DFT results

3C-SiC, aluminum–vacancy pair moving on the silicon sublattice, 2- charge state, unpaired electrons: 3 by HSE06 (remark: The lowest form has the vacancy as far from the guest as the definition allows, so they may repel, and be kept together only by the definition; If the spin changes on the way, to 1 unpaired electrons, the barrier in r2SCAN could be as low as 3.68 eV; If the spin changes on the way, to 1 unpaired electrons, the barrier in HSE06 could be as low as 3.61 eV) → migration barrier for 3D diffusion 3.87 eV, highest transition state energy for dopant hopping 2.79 eV
Ba2NiSi3 [Pmm2] by HSE06 → cell volume per atom 24 Å^3/atom
FeAl4O7 [Cmcm] by r2SCAN+U (remark: elastically unstable) → crystallographic density Dx 3.34 g/cc
BaCuSb [P63/mmc] by r2SCAN+rVV10 → reflectance trough wavelength 410 nm, dip reflectivity R_dip 33 %
chalcopyrite ZnSnP2 [I-42d], (103) surface by r2SCAN+rVV10 → surface energy σ 1.1 J/m^2
MnCrVSe4 [Cm] by r2SCAN → Mn 3d PDOS at EF (states/eV/Mn atom) 0.15, Cr 3d PDOS at EF (states/eV/Cr atom) 0.23, V 3d PDOS at EF (states/eV/V atom) 0.94, Se 4p PDOS at EF (states/eV/Se atom) 0.24
Si3Ge(112) [diamond structure (110)]/ZnSe(110) heterointerface by r2SCAN+rVV10 (remark: not checked against measurements) → valence band lineup (film measured from the substrate) 0.94 eV, conduction band lineup (film measured from the substrate) -0.38 eV
Ba3Sr9Al4O16F4 [P422] by r2SCAN → average Bader volume of Ba 22.6 Å3, average Bader volume of Sr 15.7 Å3, average Bader volume of Al 3.6 Å3, average Bader volume of O 15.8 Å3, average Bader volume of F 12.8 Å3
film of BiOBr(001) on t-HfO2(001) by r2SCAN+rVV10 → W_sep 0.23 J/m^2, shortest nearest-neighbour distance across the interface 3.04 angstrom, potential step due to the interface dipole 0.00 eV
Sr2Ca3V3O13 [P-1] by r2SCAN+rVV10 → cell volume per atom 14 Å^3/atom
V4Cr3Al [P4/mmm] by r2SCAN → cell volume per atom 13 Å^3/atom
BaBiO(BO3) [Pnma] by r2SCAN → theoretical minimum direct band gap 4.19 eV, theoretical band gap with SOC 3.94 eV
KBaBi [P-62m] by PBEsol → theoretical lowest direct bandgap 0.266 eV
Hf2Zr3N4 [P-3m1], +3% biaxial strain in the (0001) plane, other dimensions held by r2SCAN (remark: doubtful) → E_strain 37.23 meV atom⁻¹
CaAlO(BO3) [Ccc2] by HSE06 → theoretical E_gap 6.6 eV
BaBiBS4 [C2/m], barium-on-bismuth antisite by HSE06 → (+1/-1) transition level above the valence band 1.07 eV, (+1/-1) transition level below the conduction band 1.71 eV
film of Bi2Se3O10(100) on YN(100) by r2SCAN+rVV10 → W_sep 1.13 J/m^2, shortest nearest-neighbour distance across the interface 1.84 angstrom, potential step due to the interface dipole 2.57 eV
Ti4CSb2N [P-3m1], recoil-free γ-ray resonance absorption by antimony-121 by r2SCAN → Sb Mössbauer isomer shift with respect to InSb 0.13 mm/s, nuclear quadrupole coupling constant of antimony 10.31 mm/s, antimony electric field gradient (Vzz) -23.5 ×10²¹ V/m², antimony electric field gradient (EFG) asymmetry parameter 0.00
K2AgMnBr6 [P21/c] by HSE06 → theoretical single-spin-channel band gap 4.37 eV
Mg2In7 [P-31m], (0001) surface, 14.4 Å film by r2SCAN (remark: doubtful) → density of states N(E) averaged over approximately EF ± 0.2 eV 0.390 states/eV per atom
MgCdS2 [P3m1], electrons by r2SCAN + spin-orbit coupling → S at carrier concentration 1e+18 cm⁻³ and T = 900 K -448 μV/K, S at carrier concentration 1e+19 cm⁻³ and T = 900 K -255 μV/K, S at carrier concentration 1e+20 cm⁻³ and T = 900 K -97 μV/K
GaCl2 [Pnna] by r2SCAN+rVV10 → mean Bader charge on gallium atoms 1.22 e, mean Bader charge on chlorine atoms -0.61 e
MgHf2Au2 [P4/mbm] by r2SCAN → formation enthalpy -0.5 eV atom⁻¹
YCoCuGe2 [I-4m2] by r2SCAN → plasma energy ħω_p 4.46 eV, Fermi velocity vF (rms) 6.49 ×10⁵ m/s, figure of merit ρ0λ 17.4 ×10⁻¹⁶ Ω m², smallest principal plasma frequency 4.24 eV, largest principal value of ωp 4.86 eV, ρλ product along the best axis 14.2 ×10⁻¹⁶ Ω m²
TaBiO5 [C2/c], on the lattice of VBiO5 by r2SCAN → lowest ω_opt(Γ) (< 0 if imaginary) -44.85 cm^-1, one-third of the trace of the high-frequency dielectric tensor 4.046, n∞ (orientational average) 2.011
ScHfFe2 [Fm-3m] by r2SCAN → maximum sphere-projected spin moment 2.01 μ_B
ferroelectric orthorhombic HfO2(100)/Ge4As2Te7(0001) heterointerface by r2SCAN+rVV10 with HSE06 band edges → valence band lineup (film measured from the substrate) -3.38 eV
PdAsSe [P21/c] by r2SCAN → average Bader volume of Pd 17.4 Å3, average Bader volume of As 19.5 Å3, average Bader volume of Se 23.0 Å3
C17H9Cl2NO3Pb [P-1] by r2SCAN + spin-orbit coupling → spin-orbit-induced spin splitting in the valence band 0.00 meV, coefficient α of the SOC-induced valence-band spin splitting 0.00 eV Å, spin splitting of the conduction band 0.00 meV, CB spin-splitting coefficient α 0.00 eV Å
Pd5AgSb [P4/mmm] by r2SCAN → mean Bader charge on palladium atoms -0.18 e, mean Bader charge on silver atoms 0.15 e, mean Bader charge on antimony atoms 0.73 e
BaMg3Pb2 [C2/m] by r2SCAN → cell volume per atom 30 Å^3/atom
Mg2Ag3Cd3 [P-6m2] by r2SCAN → cell volume per atom 19 Å^3/atom